{"formula": "amorphous Ga–Ge–As–S (6 at.% Ga, 37 at.% Ge, 26 at.% As and 31 at.% S)", "xc": "r2SCAN+rVV10", "remark": "a learned potential made the glass; this method failed its lab check; its conductivities tend to be low", "Allen–Feldman (AF) thermal conductivity at T = 300 K [W m-1 K-1]": 0.251, "coefficient of thermal diffusivity at 300 K [mm²/s]": 0.157}
{"formula": "amorphous SiAlPOx (Si:Al:P = 52:28:20)", "xc": "r2SCAN+rVV10", "remark": "a learned potential made the glass; this method failed its lab check; its conductivities tend to be low", "Allen–Feldman (AF) thermal conductivity at T = 300 K [W m-1 K-1]": 0.849, "coefficient of thermal diffusivity at 300 K [mm²/s]": 0.493}
{"formula": "amorphous Si-Ca-O-N (cation ratio Si:Ca = 91:9, N/(N+O) = 0.29)", "xc": "r2SCAN+rVV10", "remark": "a learned potential made the glass; this method failed its lab check; its conductivities tend to be low", "Allen–Feldman (AF) thermal conductivity at T = 300 K [W m-1 K-1]": 1.00, "coefficient of thermal diffusivity at 300 K [mm²/s]": 0.541}
{"formula": "amorphous Ag–Ge–Te–Se (13 at.% Ag, 16 at.% Ge, 42 at.% Te and 29 at.% Se)", "xc": "r2SCAN+rVV10", "remark": "a learned potential made the glass; this method failed its lab check; its conductivities tend to be low", "Allen–Feldman (AF) thermal conductivity at T = 300 K [W m-1 K-1]": 0.145, "coefficient of thermal diffusivity at 300 K [mm²/s]": 0.108}
{"formula": "amorphous hafnium tantalum oxide (Ta/(Hf+Ta) = 0.2)", "xc": "r2SCAN+rVV10", "remark": "a learned potential made the glass; this method failed its lab check; its conductivities tend to be low", "Allen–Feldman (AF) thermal conductivity at T = 300 K [W m-1 K-1]": 0.785, "coefficient of thermal diffusivity at 300 K [mm²/s]": 0.318}
{"formula": "amorphous Hf-Sc-Al-O-N (cation ratio Hf:Sc:Al = 64:28:8, N/(N+O) = 0.22)", "xc": "r2SCAN+rVV10", "remark": "a learned potential made the glass; this method failed its lab check; its conductivities tend to be low", "Allen–Feldman (AF) thermal conductivity at T = 300 K [W m-1 K-1]": 0.820, "coefficient of thermal diffusivity at 300 K [mm²/s]": 0.331}
{"formula": "amorphous tin silicon oxide (Sn0.79Si0.21O2)", "xc": "r2SCAN+rVV10", "remark": "a learned potential made the glass; this method failed its lab check; its conductivities tend to be low", "Allen–Feldman (AF) thermal conductivity at T = 300 K [W m-1 K-1]": 0.676, "coefficient of thermal diffusivity at 300 K [mm²/s]": 0.291}
{"formula": "amorphous Si-Zr-O-N (cation ratio Si:Zr = 92:8, N/(N+O) = 0.17)", "xc": "r2SCAN+rVV10", "remark": "a learned potential made the glass; this method failed its lab check; its conductivities tend to be low", "Allen–Feldman (AF) thermal conductivity at T = 300 K [W m-1 K-1]": 0.933, "coefficient of thermal diffusivity at 300 K [mm²/s]": 0.501}
{"formula": "amorphous Si–Sb–Se (15 at.% Si, 30 at.% Sb and 55 at.% Se)", "xc": "r2SCAN+rVV10", "remark": "a learned potential made the glass; this method failed its lab check; its conductivities tend to be low", "Allen–Feldman (AF) thermal conductivity at T = 300 K [W m-1 K-1]": 0.139, "coefficient of thermal diffusivity at 300 K [mm²/s]": 0.111}
{"formula": "amorphous TaBiOx (Ta:Bi = 59:41)", "xc": "r2SCAN+rVV10", "remark": "a learned potential made the glass; this method failed its lab check; its conductivities tend to be low", "Allen–Feldman (AF) thermal conductivity at T = 300 K [W m-1 K-1]": 0.594, "coefficient of thermal diffusivity at 300 K [mm²/s]": 0.274}
{"formula": "amorphous HfAlZrOx (Hf:Al:Zr = 62:27:11)", "xc": "r2SCAN+rVV10", "remark": "a learned potential made the glass; this method failed its lab check; its conductivities tend to be low", "Allen–Feldman (AF) thermal conductivity at T = 300 K [W m-1 K-1]": 0.874, "coefficient of thermal diffusivity at 300 K [mm²/s]": 0.338}
{"formula": "amorphous Si17Se83", "xc": "r2SCAN+rVV10", "remark": "a learned potential made the glass; this method failed its lab check; its conductivities tend to be low", "Allen–Feldman (AF) thermal conductivity at T = 300 K [W m-1 K-1]": 0.126, "coefficient of thermal diffusivity at 300 K [mm²/s]": 0.103}
{"formula": "amorphous SiN (atomic ratio Si:N = 45:55, 2.714 g/cc)", "xc": "r2SCAN+rVV10", "remark": "a learned potential made the glass; this method failed its lab check; its conductivities tend to be low", "Allen–Feldman (AF) thermal conductivity at T = 300 K [W m-1 K-1]": 1.27, "coefficient of thermal diffusivity at 300 K [mm²/s]": 0.660}
{"formula": "amorphous silicon magnesium oxide (Mg/(Si+Mg) = 0.1)", "xc": "r2SCAN+rVV10", "remark": "a learned potential made the glass; this method failed its lab check; its conductivities tend to be low", "Allen–Feldman (AF) thermal conductivity at T = 300 K [W m-1 K-1]": 0.985, "coefficient of thermal diffusivity at 300 K [mm²/s]": 0.561}
{"formula": "amorphous Sn–Sb–Se (15 at.% Sn, 33 at.% Sb and 52 at.% Se)", "xc": "r2SCAN+rVV10", "remark": "a learned potential made the glass; this method failed its lab check; its conductivities tend to be low", "Allen–Feldman (AF) thermal conductivity at T = 300 K [W m-1 K-1]": 0.195, "coefficient of thermal diffusivity at 300 K [mm²/s]": 0.145}
{"formula": "amorphous Si66Al14Ti12B8 oxide", "xc": "r2SCAN+rVV10", "remark": "a learned potential made the glass; this method failed its lab check; its conductivities tend to be low", "Allen–Feldman (AF) thermal conductivity at T = 300 K [W m-1 K-1]": 0.885, "coefficient of thermal diffusivity at 300 K [mm²/s]": 0.484}
{"formula": "amorphous ZrAlYOx (Zr:Al:Y = 51:30:19)", "xc": "r2SCAN+rVV10", "remark": "a learned potential made the glass; this method failed its lab check; its conductivities tend to be low", "Allen–Feldman (AF) thermal conductivity at T = 300 K [W m-1 K-1]": 1.01, "coefficient of thermal diffusivity at 300 K [mm²/s]": 0.411}
{"formula": "amorphous Si95Al5 oxynitride with 37% N", "xc": "r2SCAN+rVV10", "remark": "a learned potential made the glass; this method failed its lab check; its conductivities tend to be low", "Allen–Feldman (AF) thermal conductivity at T = 300 K [W m-1 K-1]": 1.00, "coefficient of thermal diffusivity at 300 K [mm²/s]": 0.553}
{"formula": "amorphous Ge–Te–Se (18 at.% Ge, 66 at.% Te and 16 at.% Se)", "xc": "r2SCAN+rVV10", "remark": "a learned potential made the glass; this method failed its lab check; its conductivities tend to be low", "Allen–Feldman (AF) thermal conductivity at T = 300 K [W m-1 K-1]": 0.123, "coefficient of thermal diffusivity at 300 K [mm²/s]": 0.107}
{"formula": "amorphous Sn62In26Zn12 oxide", "xc": "r2SCAN+rVV10", "remark": "a learned potential made the glass; this method failed its lab check; its conductivities tend to be low", "Allen–Feldman (AF) thermal conductivity at T = 300 K [W m-1 K-1]": 0.790, "coefficient of thermal diffusivity at 300 K [mm²/s]": 0.320}
{"formula": "amorphous Si42Ge27Te31", "xc": "r2SCAN+rVV10", "remark": "a learned potential made the glass; this method failed its lab check; its conductivities tend to be low", "Allen–Feldman (AF) thermal conductivity at T = 300 K [W m-1 K-1]": 0.188, "coefficient of thermal diffusivity at 300 K [mm²/s]": 0.136}
{"formula": "amorphous In–Ge–Sb–Se (6 at.% In, 23 at.% Ge, 22 at.% Sb and 49 at.% Se)", "xc": "r2SCAN+rVV10", "remark": "a learned potential made the glass; this method failed its lab check; its conductivities tend to be low", "Allen–Feldman (AF) thermal conductivity at T = 300 K [W m-1 K-1]": 0.173, "coefficient of thermal diffusivity at 300 K [mm²/s]": 0.124}
{"formula": "amorphous HfYAlOx (Hf:Y:Al = 45:28:27)", "xc": "r2SCAN+rVV10", "remark": "a learned potential made the glass; this method failed its lab check; its conductivities tend to be low", "Allen–Feldman (AF) thermal conductivity at T = 300 K [W m-1 K-1]": 0.849, "coefficient of thermal diffusivity at 300 K [mm²/s]": 0.346}
{"formula": "amorphous GeSbTeSe (atomic ratio Ge:Sb:Te:Se = 22.2:22.2:11.1:44.4)", "xc": "r2SCAN+rVV10", "remark": "a learned potential made the glass; this method failed its lab check; its conductivities tend to be low", "Allen–Feldman (AF) thermal conductivity at T = 300 K [W m-1 K-1]": 0.144, "coefficient of thermal diffusivity at 300 K [mm²/s]": 0.111}